Os₄CdB₄Pb (space group Cmmm, #65) | PBE | unit cell volume: 259.4 Å³ | number of formula units Z: 2
Zr₃Ir₃SiP₂ (space group P6̄2m, #189) | r2SCAN | unit cell volume: 140.0 Å³ | number of formula units Z: 1 | volume per atom: 15.56 Å³
Ga₅Al₃S₈ (space group P3m1, #156) | PET-MAD-S 1.6+D3(BJ) (machine-learned potential) | unit cell volume: 343.3 Å³ | number of formula units Z: 1
TaNb₂S₆ (space group Cm, #8) | rVV10 | unit cell volume (Z = 2): 360.7 Å³ | volume per atom: 20.04 Å³
Ba2SrLa3Ca6 (space group I4mm) | optB88-vdW (remark: doubtful: it relaxed to a cell whose proportions differ from the given one's by over 8%) | unit cell volume: 991.6 Å³ | number of atoms in the cell: 24
Ag₂Te₃O₈ (space group P1̄, #2) | r2SCAN | unit cell volume (13 atoms): 189.7 Å³ | volume per atom: 14.59 Å³
Sc₆Co₂Ge (space group Immm, #71) | r2SCAN | unit cell volume (Z = 4): 691.6 Å³ | volume per atom: 19.21 Å³
Sc₄P₃Bi (space group Pm3̄m, #221) | MACE-MPA-0 (machine-learned potential) | unit cell volume: 167.4 Å³ | number of atoms in the cell: 8
Li3AlF6 (space group P-31m) | r²SCAN+U | unit cell volume (Z = 2): 187.6 Å³
CaNbO3 (space group I4/mcm) | OFR2 | unit cell volume: 244.4 Å³ | number of atoms in the cell: 20
SnPtS₂Se₂ (space group P3m1, #156) | r²SCAN+D3(BJ) | unit cell volume (Z = 1): 133.6 Å³
Sr₂FeO₃ (space group Immm, #71) | r2SCAN | unit cell volume: 179.0 Å³ | number of atoms in the cell: 12
TaWN (space group P3m1, #156) | PBE | unit cell volume: 38.90 Å³ | number of atoms in the cell: 3 | volume per atom: 12.97 Å³
AgInTe₂ (space group I4̄2m, #121) | GAM | unit cell volume: 643.4 Å³ | number of atoms in the cell: 16
Mg2AsP7 (space group P1) | HSE06 | unit cell volume: 199.9 Å³ | number of formula units Z: 1
Ti₄AlGe (space group I422, #97) | r²SCAN+SOC | unit cell volume: 198.0 Å³ | number of formula units Z: 2
LuSiNO₂ (space group Imma, #74) | SevenNet-l3i5 (machine-learned potential) | unit cell volume (20 atoms): 188.0 Å³ | volume per atom: 9.400 Å³
KSb₅S₈ (space group Pc, #7) | PBEsol | unit cell volume (56 atoms): 1397 Å³ | volume per atom: 24.95 Å³
CeRh₂Sn₂ (space group P4/nmm, #129) | r2SCAN | unit cell volume: 215.1 Å³ | number of atoms in the cell: 10 | volume per atom: 21.51 Å³
CuPt-ordered In₂PAs | r2SCAN | unit cell volume (hexagonal axes, 12 atoms): 325.0 Å³ | volume per atom: 27.08 Å³
BaSn₂Te₃ (space group P1̄, #2) | PET-OMAD-S (machine-learned potential) | unit cell volume (Z = 2): 422.0 Å³
anatase-type SnO₂ (space group I4₁/amd, #141) | MS-PBEl | unit cell volume: 167.6 Å³ | number of formula units Z: 4 | volume per atom: 13.97 Å³
Co2S (space group Fm-3m) | PBE | unit cell volume (12 atoms): 135.7 Å³
Zr3Ir2CuZnAl2 (space group Amm2) | r2SCAN | unit cell volume (18 atoms): 304.7 Å³
D022 VAl₃ | rSCAN | unit cell volume: 115.2 Å³ | number of formula units Z: 2
Mg3Cu3Sb4 (space group P-43m) | PET-OMAD-S (machine-learned potential) | unit cell volume (10 atoms): 238.6 Å³
Cd₅SSe₃Te (space group R3m, #160) | PBEsol | unit cell volume (hexagonal axes): 856.3 Å³ | number of formula units Z: 3 | volume per atom: 28.54 Å³
NbRu₂Ge (space group Fm3̄m, #225) | PBEsol | unit cell volume (16 atoms): 230.8 Å³ | volume per atom: 14.42 Å³
Mg₅HgSSe₅ (space group R3, #146) | PET-OMAD-S (machine-learned potential) | unit cell volume (hexagonal axes, 36 atoms): 932.6 Å³
Gd₂Cu₂In (space group P4/mbm, #127) | MACE-MPA-0 (machine-learned potential) | unit cell volume (Z = 2): 220.7 Å³ | volume per atom: 22.07 Å³
RbAlF₄ (space group I4/mcm, #140) | r2SCAN | unit cell volume (120 atoms): 1710 Å³
Cu₁₀Zn₈InSn (space group I4/mmm, #139) | MACE-MPA-0 (machine-learned potential) | unit cell volume: 558.0 Å³ | number of formula units Z: 2